Q: What does HSE give for Gd2AsN (P4/mmm, no. 123)?
A: The unit cell volume is 83.18 Å³ and the number of atoms in the cell is 4.

Task: estimate the MEAM (force field) result for Fe2Co3Ni3 (P-4m2, no. 115).
Answer: cell volume V 90.30 Å³ and number of formula units Z 1

Task: estimate the r2SCAN+rVV10 result for Ag5HgCl12 (P-1, no. 2).
Answer: cell volume 438.5 Å³ and number of atoms in the cell 18

Task: estimate the HSE result for FrRbAg2Te2 (P-3m1, no. 164).
Answer: unit cell volume (Z = 1) 223.9 Å³ and volume per atom 37.32 Å³

Q: What does r2SCAN+D3(BJ) give for TiSn2Se6 (R-3, no. 148)?
A: The cell volume (hexagonal axes, Z = 3) is 677.5 Å³.

Task: estimate the SevenNet-0 (machine-learned potential) result for Nb4MoGe3 (I4/mcm).
Answer: cell volume 533.5 Å³, number of formula units Z 4 and volume per atom 16.67 Å³

Task: estimate the TM result for CdGaAlSTeSe2 (P1, no. 1).
Answer: unit cell volume 182.7 Å³ and number of atoms in the cell 7

Q: What does r2SCAN+U give for Ni10Mn3O16 (C2/m, no. 12)?
A: The cell volume V is 574.2 Å³ and the number of formula units Z is 2.

Q: What does r²SCAN give for TiO2 (titania) (I4/m, no. 87)?
A: The volume of the unit cell is 825.8 Å³ and the number of formula units Z is 24.

Q: What does GGA-PBEsol give for ScPtNiSi2 (I4mm, no. 107)?
A: The unit cell volume is 149.7 Å³, the number of atoms in the cell is 10 and the volume per atom is 14.97 Å³.

Task: estimate the DFT-LDA result for Pb3Se2S (Cmcm, no. 63).
Answer: unit cell volume 661.4 Å³ and number of atoms in the cell 24

Q: What does r²SCAN give for spinel MgV2O4?
A: The unit cell volume (Z = 8) is 586.9 Å³ and the volume per atom is 10.48 Å³.

Task: estimate the mBEEF result for Ba2SrAu3O6 (C2/m, no. 12).
Answer: conventional cell volume (24 atoms) 541.5 Å³

Q: What does PET-MAD-S 1.6 (machine-learned potential) give for CaMgAu2In2 (P-3m1, no. 164)?
A: The unit cell volume is 133.2 Å³ and the number of atoms in the cell is 6.

Task: estimate the DFT-LDA result for PbSnO2 (P4/nmm, no. 129).
Answer: unit-cell volume 142.5 Å³, number of formula units Z 2 and volume per atom 17.81 Å³

Task: estimate the r²SCAN result for gray selenium.
Answer: cell volume V (3 atoms) 86.48 Å³

Q: What does SevenNet-l3i5 (machine-learned potential) give for Sr3WO6 (tristrontium tungstate) (C2/m, no. 12)?
A: The cell volume is 309.3 Å³ and the number of atoms in the cell is 20.

Q: What does PET-OMat-S (machine-learned potential) give for La2Pd4GaAl3 (P-4m2, no. 115)?
A: The cell volume V (10 atoms) is 199.6 Å³.

Task: estimate the PET-OMat-S (machine-learned potential) result for PtTi4Al5 (P4/m, no. 83).
Answer: unit cell volume 159.9 Å³ and number of atoms in the cell 10

Task: estimate the HSE result for Cd4ZnHgSe5Te (Cm, no. 8).
Answer: unit-cell volume (24 atoms) 697.2 Å³

Task: estimate the GGA-PBEsol result for GaAl2 (P-3m1, no. 164).
Answer: unit cell volume 49.99 Å³, number of atoms in the cell 3 and volume per atom 16.66 Å³

Q: What does r2SCAN+rVV10 give for TiIr2O7 (P2, no. 3)?
A: The conventional cell volume (Z = 8) is 889.6 Å³.

Task: estimate the r²SCAN result for Pb3SnHg2Te6 (Cmmm, no. 65).
Answer: unit cell volume (24 atoms) 774.6 Å³

Task: estimate the r²SCAN result for Na10CuAgAs4 (P2/m).
Answer: cell volume (Z = 1) 366.1 Å³ and volume per atom 22.88 Å³